Calculated properties

- ilmenite CoTiO3(10-14), O termination above 2 O: r2SCAN+U moment within spheres of topmost atoms (Co) 2.53 μB
- NiSi2(001) [Cmce], a half layer of Si termination above Si: r2SCAN work function 4.83 eV; vs experimental value: NiSi2 (Fm-3m): work function 5.03 eV
- CdMnSn2O6 [R3]: HSE06, on the structure from r2SCAN, of the electrons alone, at long wavelengths refractive index 2.006, birefringence 0.068
- AgAu5 [P-62m]: r2SCAN states at the Fermi level per eV per atom of its element (Ag 4d) 0.050, states at the Fermi level per eV per atom of its element (Au 5d) 0.080
- Al2CTe [I-42d], T = 300 K: r2SCAN cubic forces at classical thermal displacements percent of harmonic 15, four phonon percent of heat carrying phonons scattering 3, tunnelling percent of conductivity 1
- CHI3 [P63], 3 GPa: r2SCAN+D3(BJ) volume 24.8 Å³/atom
- LaRhPd4 [Cmmm]: r2SCAN unscreened plasma energy of free electrons 4.64 eV, least unscreened plasma energy over polarisations 3.69 eV, lowest plasmon 7.96 eV, plasmonic quality −ε1/ε2 at 633 nm 0.24, sunlight absorbed by an opaque piece 37 %, daylight through a 10 nm film 22 %
- Ba3AlO4 [Pnma]: r2SCAN vibrational free energy (50 K) 50 meV/atom, vibrational free energy (100 K) 46 meV/atom, vibrational free energy (200 K) 30 meV/atom, vibrational free energy (298 K) 4 meV/atom, vibrational free energy (600 K) -113 meV/atom, vibrational free energy (1000 K) -326 meV/atom
- VOF3 [Cm]: r2SCAN+rVV10 electron mass within layers 44 m_e, electron density of states mass 22 m_e, effective density of conduction states at 300 K 2.6e+21 per cm³, distance to the next conduction band 0.05 eV, hole mass 39 m_e, hole mass within layers 44 m_e
- BaCrF6 [C2/m]: r2SCAN+U field gradient Vzz (Ba) -4.03 ×10²¹ V/m², field gradient's asymmetry (Ba) 0.56, quadrupole coupling size (Ba) 23.0 MHz, highest NQR line (Ba) 12.1 MHz, field gradient Vzz (Cr) -11.2 ×10²¹ V/m², field gradient's asymmetry (Cr) 0.22
- Na2CeCuCl8 [P-1]: r2SCAN+rVV10 energy above hull 53 meV/atom, cohesive energy 3.59 eV/atom, density 2.93 g/cm³
- B substituting for Ge at the Y3Ge5(0001)/Ge(111) interface, areal density 1.2 × 10¹⁴ cm⁻²: HSE06 (remark: a coarse k-mesh; an idealized interface; the same calculation in r2SCAN failed its lab check) shift of the electron barrier (doped less clean) 0.42 eV
- Ta5Au [Cmmm]: r2SCAN shear modulus 61.0 GPa, Young's modulus 167 GPa, Poisson ratio 0.37, density 17.2 g/cm³, hydrostatic bulk modulus 209 GPa, universal anisotropy index 0.75
- InGaZnO4 [P2/m], vacancy-lithium pair (V_Zn–Li_Zn), atomically ordered alloy: PBE0 (remark: the host may rearrange around Li_Zn–v_Zn(0)) transition level above valence band (0/-2) 2.01 eV
- CuInHfTe2Se [Cmcm]: r2SCAN+rVV10 mean Bader charge (Cu) 0.22 e, mean Bader charge (In) 0.65 e, mean Bader charge (Hf) 1.87 e, mean Bader charge (Te) -0.86 e, mean Bader charge (Se) -1.03 e
- Ca2Pd5InAl2 [P4/mbm]: r2SCAN electrons per atom (filled shells, Al 3p) 2.3, band centre from the Fermi level (filled shells, Al 3p) -3.36 eV
- Sr2CrAmO6 [P21/c]: r2SCAN+U mean electron effective mass 2.80 m_e
- Pd7Ge [Fm-3m]: PET-OMat-S (machine-learned potential) bulk modulus 160 GPa
- Cu2AsO4 [I41/amd]: r2SCAN+U net magnetic moment 0.14 μB/atom
- GeSi2P4 [I-42m]: r2SCAN net magnetic moment 0.00 μB/atom
- TlBiS2 [R-3m]: r2SCANh calculated band gap 1.11 eV; vs experimental value: band gap 0.4 eV
- P4/mmm FePt(001)/P21/c Co2Al9(001): r2SCAN+rVV10 work of separation 5.20 J/m², shortest distance across 2.53 Å, contact potential 1.08 eV
- C5H7N9 [Pc]: r2SCAN+rVV10 distance to the next valence band 0.00 eV
- Ti2MnIr2CuAl2 [P-4m2]: r2SCAN states at Fermi level with spin-orbit coupling 0.29 per eV per atom, cohesive energy with spin-orbit coupling 5.30 eV/atom